Task: estimate the SCAN+rVV10 result for Zr2RuCo3 [R-3m, no. 166] (remark: doubtful: the cells may be in different spin or electronic states, so their differences needn't come from the stated change).
Answer: unit cell volume (hexagonal axes) 250.9 Å³ and number of atoms in the cell 18

Q: What does PBEsol give for LiN3 [C2/m, no. 12]?
A: The conventional cell volume is 85.04 Å³ and the number of formula units Z is 2.

Task: estimate the vdW-DF-C09 result for SrMg3O4 [Pm-3m, no. 221].
Answer: conventional cell volume (8 atoms) 96.53 Å³

Q: What does MACE-MPA-0 (machine-learned potential) give for YSc2InN4 [P2/m, no. 10]?
A: The cell volume V is 101.0 Å³ and the number of atoms in the cell is 8.

Q: What does PBEsol give for Ga2O3 [Ia-3]?
A: The cell volume (80 atoms) is 801.3 Å³.

Task: estimate the PET-OMat-S (machine-learned potential) result for Li2HfWO6 [C2, no. 5].
Answer: conventional cell volume (20 atoms) 252.8 Å³

Task: estimate the r2SCAN result for AlMoO3 [P21/m].
Answer: conventional cell volume 110.4 Å³, number of atoms in the cell 10 and volume per atom 11.04 Å³

Task: estimate the PBEsol result for TaCuZn2 [P4mm, no. 99].
Answer: volume of the conventional unit cell (Z = 1) 56.05 Å³ and volume per atom 14.01 Å³

Task: estimate the PBE result for Zn2PbSn [Pm].
Answer: volume of the unit cell (4 atoms) 92.52 Å³

Task: estimate the PBEsol result for Rh7Co [Fm-3m, no. 225] (remark: not the ground state).
Answer: unit cell volume (Z = 4) 423.5 Å³ and volume per atom 13.23 Å³

Task: estimate the PBE result for Li7Al3SiAs [R3m, no. 160].
Answer: cell volume V (hexagonal axes, 36 atoms) 584.3 Å³ and volume per atom 16.23 Å³

Q: What does vdW-DF3-opt2 give for MnGa4 [Im-3m]?
A: The volume of the conventional unit cell (Z = 2) is 172.6 Å³.